Calculations on BeRbSb in Pnma with DFT-r2SCAN yield a volume of the unit cell (Z = 4) of 380.5 Å³.

With DFT-r2SCAN, we obtain for AuCaSrLi in F-43m a conventional cell volume of 442.4 Å³ and a number of atoms in the cell of 16.

With SevenNet-0+D3(BJ) (machine-learned potential), we obtain for Ga4InP3As2 in R3m a cell volume (hexagonal axes) of 663.8 Å³, a number of formula units Z of 3 and a volume per atom of 22.13 Å³.

Calculations on Zr3Pt in Cmcm with DFT-r2SCAN yield a conventional cell volume (16 atoms) of 341.3 Å³ and a volume per atom of 21.33 Å³.

Calculations on FeLi2O3 in R3 with r2SCAN+U yield a unit-cell volume (hexagonal axes) of 310.3 Å³ and a number of formula units Z of 6.

Calculations on WZrO5 in I4mm with PET-OMat-S (machine-learned potential) yield a volume of the conventional unit cell of 282.1 Å³, a number of formula units Z of 2 and a volume per atom of 20.15 Å³.

Calculations on GaB2N2P in P3m1 with DFT (LDA) yield a unit cell volume of 124.2 Å³ and a number of atoms in the cell of 12.

Calculations on ordered Si0.25Ge0.75 in P-4m2 with PET-OMat-S (machine-learned potential) yield a cell volume V of 91.49 Å³ and a number of atoms in the cell of 4.